Computed values

r²SCAN+U+rVV10 gives monoclinic potassium thallium chromium chloride (K2TlCrCl8) (space group P2/m, No. 10) a unit cell volume (12 atoms) of 330.8 Å³ and a volume per atom of 27.57 Å³. SevenNet-l3i5 (machine-learned potential) predicts that monoclinic hafnium titanium tantalum oxide (Hf2TiTaO8) (space group P2/m, No. 10) has a unit cell volume of 145.6 Å³ and a number of atoms in the cell of 12. DFT-r2SCAN gives trigonal Mn-Fe compound Mn2Fe7 (space group P-3m1, No. 164) a unit cell volume (Z = 1) of 112.3 Å³. DFT-PBEsol predicts that cubic manganese gallium nitride (Mn3GaN) (space group Pm-3m, No. 221) has a unit cell volume (Z = 1) of 51.73 Å³ and a volume per atom of 10.35 Å³. DFT-PBEsol gives Mn2AlSi (space group P4/mmm) a unit cell volume of 46.09 Å³, a number of formula units Z of 1 and a volume per atom of 11.52 Å³. SevenNet-l3i5 (machine-learned potential) gives cubic indium fluoride (InF3) (space group Fm-3m, No. 225) a unit cell volume (Z = 4) of 153.9 Å³ and a volume per atom of 9.620 Å³. DFT-HSE06 gives IrNiCu (space group P3m1) a unit cell volume (3 atoms) of 38.45 Å³ and a volume per atom of 12.82 Å³. PET-OMAD-S (machine-learned potential) predicts that tetragonal W-Ir compound WIr (space group I41/amd, No. 141) has a unit cell volume (Z = 4) of 118.5 Å³ and a volume per atom of 14.82 Å³. SevenNet-0 (machine-learned potential) gives SrCuS2 (space group P4/mmm) a unit cell volume of 89.09 Å³ and a number of atoms in the cell of 4. DFT-PBE gives monoclinic erbium chloride (ErCl3) (space group C2/m, No. 12) a unit cell volume (16 atoms) of 564.2 Å³. DFT-r2SCAN gives orthorhombic tungsten ruthenium boride (W2RuB6) (space group Cmcm, No. 63) a unit cell volume (Z = 4) of 334.4 Å³. PET-OMat-S (machine-learned potential) predicts that orthorhombic Li2Na4PSb (space group Amm2, No. 38) has a unit cell volume (16 atoms) of 389.3 Å³. MACE-MPA-0 (machine-learned potential) gives FePt5 (space group P4/mmm) a unit cell volume of 91.12 Å³ and a number of formula units Z of 1. DFT-PBEsol gives cubic BN3Zr4 (space group Pm-3m, No. 221) a unit cell volume of 98.51 Å³ and a number of atoms in the cell of 8. DFT-HSE06 predicts that V3Zn (space group Pm-3n) has a unit cell volume of 105.1 Å³, a number of formula units Z of 2 and a volume per atom of 13.13 Å³. EAM (force field) gives TiTaW2Mo4 (space group P4/mmm) a unit cell volume of 129.9 Å³ and a number of formula units Z of 1. DFT-r2SCAN predicts that monoclinic potassium beryllium tin antimonide (K2BeSnSb2) (space group Pm, No. 6) has a unit cell volume of 196.0 Å³ and a number of atoms in the cell of 6. DFT-PBEsol gives monoclinic S3TeZr5 (space group Cm, No. 8) a unit cell volume (Z = 2) of 375.2 Å³. SevenNet-l3i5 (machine-learned potential) predicts that cubic Ta-Nb-V compound TaNbV4 (space group F-43m, No. 216) has a unit cell volume of 366.9 Å³ and a number of formula units Z of 4. HISS predicts that orthorhombic strontium palladium manganese silicide (SrPdMnSi2) (space group F222, No. 22) (remark: doubtful) has a unit cell volume (20 atoms) of 382.2 Å³. r²SCAN+D3(BJ) gives triclinic C8H9BrN2O3 (space group P-1, No. 2) a unit cell volume of 484.2 Å³, a number of atoms in the cell of 46 and a volume per atom of 10.53 Å³. DFT-PBEsol predicts that orthorhombic scandium cobalt arsenide (Sc2CoAs) (space group Amm2, No. 38) has a unit cell volume (8 atoms) of 134.8 Å³. DFT-r2SCAN predicts that tetragonal cerium rhodium silicide (CeRhSi3) (space group I4mm, No. 107) has a unit cell volume of 174.9 Å³, a number of atoms in the cell of 10 and a volume per atom of 17.49 Å³. DFT-r2SCAN gives CoNiGe (space group P-62m) a unit cell volume (Z = 3) of 103.0 Å³. DFT-HSE06 gives cubic Y-Pd-Ga compound YPd2Ga (space group Fm-3m, No. 225) a unit cell volume of 287.0 Å³ and a number of atoms in the cell of 16. DFT-r2SCAN gives orthorhombic scandium gallium nitride (ScGaN2) (space group Pna21, No. 33) a unit cell volume of 204.2 Å³ and a number of formula units Z of 4. DFT-PBEsol predicts that orthorhombic CaClI3Rb2 (space group Immm, No. 71) has a unit cell volume of 591.2 Å³ and a number of atoms in the cell of 14. DFT-r2SCAN gives hexagonal scandium iron carbide (ScFe3C2) (space group P6/mmm, No. 191) a unit cell volume (6 atoms) of 58.68 Å³. optPBE-vdW predicts that rhombohedral titanium niobium nitride (TiNbN2) (space group R-3m, No. 166) has a unit cell volume (hexagonal axes, 12 atoms) of 123.5 Å³. DFT-r2SCAN gives monoclinic cadmium phosphide (CdP4) (space group P21/c, No. 14) a unit cell volume (Z = 2) of 207.0 Å³ and a volume per atom of 20.70 Å³. DFT-r2SCAN predicts that rhombohedral Cu-Be compound CuBe6 (space group R-3, No. 148) has a unit cell volume (hexagonal axes) of 177.4 Å³ and a number of formula units Z of 3. PBE+D3(BJ) gives CaZnO2 (space group I41/amd) a unit cell volume of 189.9 Å³ and a number of atoms in the cell of 16.